r2SCAN meta-GGA gives Cu2USr2S5 (space group C2/m, #12) a net magnetic moment per formula unit of 2.0 μB.
optB86b-vdW gives BiAgO2 (space group Pc, #7) a net magnetic moment per formula unit of 0.00 μB.
r2SCAN meta-GGA predicts that Y5SbSe4 (space group Immm, #71) has a net magnetic moment per formula unit of 0.00 μB.
PBEsol+SOC predicts that LiGdMg2 (space group I4/mmm, #139) has a net magnetic moment per formula unit of 0.00 μB.
r2SCAN+rVV10 predicts that Bi2O2ICl2 (space group P-1, #2) has a net magnetic moment per formula unit of 0.00 μB.
r2SCAN+rVV10 gives Pb31NaSe32 (space group Pm-3m, #221) a net magnetic moment per formula unit of 0.00 μB.
r2SCAN+rVV10 predicts that Bi2Pb4Se7 (space group R-3m, #166) has a net magnetic moment per formula unit of 0.00 μB.
r2SCAN meta-GGA predicts that MnCdSe2 (space group P3m1, #156) has a net magnetic moment per formula unit of 0.00 μB.
r2SCAN+rVV10 predicts that HoRbS2 (space group R-3m, #166) (remark: 4f moments left out) has a net magnetic moment per formula unit of 0.00 μB.
r2SCAN+rVV10 gives As4S6 (space group Fd-3m, #227) a net magnetic moment per formula unit of 0.00 μB.
r2SCAN meta-GGA gives ZrCrZn11 (space group C2/m) a net magnetic moment per formula unit of 0.00 μB.
r2SCAN+rVV10 gives AuGdSrTe2Se (space group Cmcm, #63) a net magnetic moment per formula unit of 0.00 μB.
r2SCAN+rVV10 gives Cd4Au3Cs (space group P4/mmm, #123) a net magnetic moment per formula unit of 0.00 μB.
HISS predicts that NiCu2O2 (space group R-3m, #166) (remark: doubtful: it relaxed to a cell whose proportions differ from the given one's by over 8%; another spin order may be lower) has a net magnetic moment per formula unit of 1.92 μB.
r2SCAN meta-GGA predicts that AlMnOs2 (space group Fm-3m, #225) has a net magnetic moment per formula unit of 0.00 μB.
r2SCAN+rVV10 gives Sn2KRbI6 (space group R3, #146) a net magnetic moment per formula unit of 0.00 μB.
r2SCAN meta-GGA gives NiBaSi3O9 (space group P-6c2, #188) a net magnetic moment per formula unit of 0.00 μB.
r2SCAN+D4 predicts that SeOClF (space group Pca21, #29) has a net magnetic moment per formula unit of 0.00 μB.
r2SCAN meta-GGA gives CoSc16Ge15O56 (space group R-3m) (remark: the magnetic order is undecided) a net magnetic moment per formula unit of 1.00 μB.
r2SCAN+rVV10 predicts that TlLa4Cl5 (space group C2/m) has a net magnetic moment per formula unit of 0.00 μB.
r2SCAN+rVV10 gives TlRbSe (space group P-43m, #215) a net magnetic moment per formula unit of 0.00 μB.
r2SCAN meta-GGA gives Hf5Co4Zn (space group P4/mmm) (remark: other calculations of this phase find no net moment) a net magnetic moment per formula unit of 3.94 μB.
DFT (PBE) gives Fe3Co2 (space group C2/m, #12) (remark: another spin order may be lower) a net magnetic moment per formula unit of 11.21 μB.
N12 gives scheelite VTmO4 (remark: other calculations of this phase find no net moment) a net magnetic moment per formula unit of 2.00 μB.